DFT results

formula & space group & case & functional & remark & result \\
\hline
Nb2Ti4Mo3 & P-3m1 & - & vdW-DF-cx & - & density of states within about 0.2 eV of the Fermi level 1.485 states/eV per atom \\
triclinic C₆H₆O₃ & P-1, #2 & - & r2SCAN+rVV10 & - & electron effective mass 3.50 electron masses \\
CoW(PO4)2 & P21/m & - & r2SCAN+U & - & bulk over shear modulus 1.58; longitudinal sound speed 4.63 km/s; transverse sound speed 2.71 km/s; mean sound speed 3.00 km/s; Debye temperature 392 K; minimum lattice thermal conductivity 1.1 W/(m K) \\
monoclinic PbMn₂I₆ & C2/m, #12 & - & r2SCAN+U+rVV10 & - & energy above hull 15 meV/atom; density 5.36 g/cm³; formation energy with spin-orbit coupling -0.753 eV/atom \\
rhombohedral ScFe₃ & R-3m, #166 & - & r²SCAN & - & bulk modulus 122 GPa \\
NbVO4 & C2221 & - & r2SCAN+U & - & mean spins with what they induce (V) 2 μB \\
cubic MgNi₄Sn & F-43m, #216 & - & r²SCAN & - & colour CIELAB (L*) 79; colour CIELAB (a*) 5; colour CIELAB (b*) 6; colour CIELAB (C*) 8 \\
Na2Co2(C2O4)3·2H2O & P21/c & - & r2SCAN+U+rVV10 & - & electron mass (at 7° from c) 17 m_e; electron mass (along b) 20 m_e; electron mass (at 7° from the normal to the bc plane) 21 m_e \\
rhombohedral HgP₂ & R3m, #160 & - & r2SCAN and r2SCAN+rVV10 & signs depend on the cell's orientation & Pockels coefficient (r22) 3.46 pm/V; Pockels coefficient (r51) -3.02 pm/V; Pockels coefficient (r33) 2.23 pm/V; Pockels coefficient (r13) -1.75 pm/V \\
monoclinic Sc₂Mn₃Si₄ & P2₁/c, #14 & - & r²SCAN & - & states at the Fermi level 0.46 per eV per atom \\
orthorhombic BiAsS₃ & Pnma, #62 & - & r²SCAN & - & electronic permittivity by r2SCAN 10.69 \\
mackinawite (FeS) & - & - & r2SCAN+rVV10 & may be too low, without LO-TO splitting & highest phonon frequency 355 cm-1 \\
monoclinic KY₃Ag₂Se₆ & C2/m, #12 & - & r2SCAN+rVV10 & - & hole mass (along b) 0.25 m_e; hole mass (at 7° from the normal to the ab plane) 0.49 m_e; hole mass (at 7° from a) 2.2 m_e \\
monoclinic NiCr₂Se₄(4 0 -1) slab & C2/m, #12 & Se-terminated, with Cr, Se and Ni beneath & r²SCAN & - & work function 5.64 eV \\
orthorhombic Ca₂SnS₄ & Pbam, #55 & neutral H in an interstitial position, 28-atom cell & r²SCAN & - & largest shift of a host atom 0.304 Å \\
yttrium oxide (110) with an indium arsenide (110) overlayer & - & - & r2SCAN+rVV10 & - & work of separation 0.64 J/m²; shortest distance across 2.18 Å; interface dipole 1.69 eV \\